1. monolayer W₀.₅Mo₀.₅Se₂ stacked on monolayer MoS₂: r2SCAN+rVV10 Eb 17.6 meV Å⁻², interlayer distance d 3.49 Å, interface dipole potential step -0.0339 eV
2. monolayer MoTe₂ stacked on monolayer arsenene: r2SCAN+rVV10 Eb 13.96 meV Å⁻², interlayer distance d 3.798 Å, interface dipole potential step -0.051 eV
3. monolayer MoTeSe stacked on monolayer MoSeTe: r2SCAN+rVV10 Eb 17.64 meV Å⁻², interlayer distance d 3.70 Å, interface dipole potential step 0.136 eV
4. ZrSeS on HfS3: r2SCAN+rVV10 Eb 15.13 meV Å⁻², interlayer distance d 3.337 Å, interface dipole potential step 0.103 eV
5. BiOBr on Sb2Te2Se: r2SCAN+rVV10 Eb 12.34 meV Å⁻², interlayer distance d 3.592 Å, interface dipole potential step -0.025 eV
6. WTe2 on PtS2: r2SCAN+rVV10 Eb 16.27 meV Å⁻², interlayer distance d 3.602 Å, interface dipole potential step -0.209 eV
7. monolayer PtSTe stacked on monolayer MoS₂: r2SCAN+rVV10 Eb 16.38 meV Å⁻², interlayer distance d 3.598 Å, interface dipole potential step -0.176 eV